When a chemically disordered alloy of SrZr<sub>0.5</sub>Ru<sub>0.5</sub>O<sub>3</sub> (Pnma) is calculated with r2SCAN, the alloy formation energy relative to the end members is 4.4 meV atom⁻¹, the enthalpic interaction parameter is 0.089 eV per shared site, the net spin magnetic moment per atom is 0.20 μB per atom, the ρ is 5.92 g/cc and the excess volume relative to Vegard's law is 0.0 %.
We ran r2SCAN on GdCu<sub>3</sub>O<sub>3</sub> (R-3c) and found that its formation energy per atom is -1.56 eV/atom.
We ran r²SCAN+rVV10 on Y<sub>4</sub>Te<sub>7</sub> (P-42m) and found that its ρλ figure of merit along the worst transport axis is 611 ×10⁻¹⁶ Ω m².
We ran r2SCAN on Ti<sub>6</sub>PdSb<sub>2</sub> (P-62m) and found that its bulk elastic modulus is 130 GPa.
When C<sub>4</sub>H<sub>13</sub>NO<sub>6</sub>P<sub>2</sub>Zn (P-1) is calculated with r²SCAN+rVV10, the nitrogen phonon band centre is 615 cm-1, the hydrogen phonon band centre is 1684 cm-1, the zinc phonon band centre is 186 cm-1, the carbon phonon band centre is 799 cm-1, the phosphorus phonon band centre is 609 cm-1 and the oxygen phonon band centre is 487 cm-1.
When CoMnWO6 (P-31c) is calculated with r²SCAN+U, the average partial charge on cobalt by Bader partitioning is 1.52 e, the average partial charge on manganese by Bader partitioning is 2.00 e, the average partial charge on tungsten by Bader partitioning is 3.20 e and the average partial charge on oxygen by Bader partitioning is -1.12 e.
We ran PBEsol + SOC on L21 Ni<sub>2</sub>HfGa and found that its temperature coefficient of resistivity at 300 K is 0.34 % per K, its resistivity ρ at T = 77 K is 12 uOhm cm, its 8 nm wire resistivity at 300 K along the best of three axes is 65 uOhm cm, its current-weighted carrier mean free path ℓ (300 K) is 2.1 nm, its Drude momentum relaxation time at 300 K is 4.7 fs and its κ<sub>e</sub> (Wiedemann–Franz, 300 K) is 13 W/m-K.
When Co(IO3)2 (P21) is calculated with r²SCAN and HSE06, the wavenumber of the highest-lying longitudinal polar phonon is 806 cm-1.
When Rb<sub>4</sub>TlCl<sub>5</sub> (I4/m) is calculated with r²SCAN+rVV10, the bulk elastic modulus is 20 GPa.
We ran r²SCAN+rVV10 with HSE06 band edges on a bromine interstitial (Br<sub>i</sub>) in LiCaYBr<sub>6</sub> (P-31c) (in the growth that favours it most) and found that its E<sub>form</sub> (E<sub>F</sub> at midgap) is 1.35 eV.
When Na<sub>3</sub>MnSb<sub>2</sub>Se<sub>6</sub> (C2/m) is calculated with r2SCAN, the net spin moment is 0.36 μB per atom.
We ran PBEsol on HfPt2Au (I4/mmm) (remark: without LO-TO splitting) and found that its highest phonon wavenumber at q = 0 (without LO–TO splitting) is 150 cm-1.
When Ba<sub>2</sub>Ga<sub>6</sub>O<sub>11</sub> (Pnnm) is calculated with r2SCAN, the wavenumber of the highest-lying longitudinal polar phonon is 804 cm-1.
When CsRaSiO3(OH) (P21) is calculated with HSE06, the calculated E<sub>g</sub>^dir is 5.27 eV, the calculated band gap including spin-orbit coupling is 5.26 eV and the calculated direct gap E<sub>g</sub>,dir with spin-orbit coupling included is 5.26 eV.
We ran revPBE on calcite-type gallium orthoborate and found that its formation energy per atom is -1.94 eV/atom.
When HfTi2P (Cmcm) is calculated with r2SCAN, the main component V<sub>zz</sub> of the EFG tensor at Hf is -13.7 ×10²¹ V/m², the asymmetry parameter η of the Hf EFG tensor is 0.56, the Hf quadrupolar coupling magnitude is 1115 MHz, the highest zero-field quadrupole resonance frequency of the Hf nuclei is 231 MHz, the main component V<sub>zz</sub> of the EFG tensor at Ti is 1.82 ×10²¹ V/m² and the asymmetry parameter η of the Ti EFG tensor is 0.82.
When free holes in tetragonal barium tungsten oxide is calculated with HSE06 + SOC, the maximum power factor divided by relaxation time at 300 K is 16 ×10¹⁰ W/(m K² s), the maximum power factor divided by relaxation time at 600 K is 21 ×10¹⁰ W/(m K² s) and the maximum power factor divided by relaxation time at 900 K is 21 ×10¹⁰ W/(m K² s).
We ran r²SCAN with HSE06 band edges on lithium on the magnesium site (Li<sub>Mg</sub>) in MgBe<sub>2</sub>S<sub>3</sub> (Cc) and found that its unpaired-electron count n<sub>unp</sub> at a net charge of +1 is 0.00, its unpaired-electron count n<sub>unp</sub> at a net charge of 0 is 1 and its unpaired-electron count n<sub>unp</sub> at a net charge of -1 is 0.00.
We ran r²SCAN+U on Ba<sub>2</sub>Co(BO<sub>3</sub>)<sub>2</sub> (C2/m) and found that its number of electrons in occupied 5p states per Ba atom is 5.9, its Ba 5p-band center vs. VBM (occupied states) is -11.11 eV, its number of electrons in occupied 3d states per Co atom is 7.2, its Co 3d-band center vs. VBM (occupied states) is -2.51 eV, its number of electrons in occupied 2p states per B atom is 1.1 and its B 2p-band center vs. VBM (occupied states) is -4.67 eV.
When Ca<sub>2</sub>MgS<sub>3</sub> (P-3m1) is calculated with evGW0@r²SCAN, the calculated bandgap is 4.70 eV.
We ran r2SCAN on Rb<sub>2</sub>TlSbO<sub>4</sub> (Imm2) (on the lattice of Rb2TlPO4) and found that its minimum optical phonon frequency ω<sub>min</sub> at the Γ point (imaginary modes negative) is 14.60 cm-1, its average electronic part of the relative permittivity is 3.692 and its n<sub>∞</sub> (orientational average) is 1.921.
We ran HSE06 on Ti2Te (P63/mmc) and found that its density of states N(E) averaged over approximately E<sub>F</sub> ± 0.2 eV is 0.483 states/eV per atom, its G<sub>Hill</sub> is 61.17 GPa, its polycrystalline Young's modulus (Hill) is 154.4 GPa, its elastic stiffness constant C<sub>11</sub> is 155.1 GPa, its elastic stiffness constant C<sub>12</sub> is 66.77 GPa and its elastic stiffness constant C<sub>13</sub> is 78.50 GPa.
We ran r2SCAN on YV<sub>2</sub>Ga<sub>2</sub> (I4/mmm) (at 10 GPa) (remark: without LO-TO splitting) and found that its highest phonon wavenumber at q = 0 (without LO–TO splitting) is 304 cm-1.
When a film of indium(101) on hexagonal molybdenum disulfide (0001) is calculated with r²SCAN+rVV10 (remark: this method failed a lab check: work of separation), the work per unit area to separate the interface into two free surfaces is 0.52 J/m2.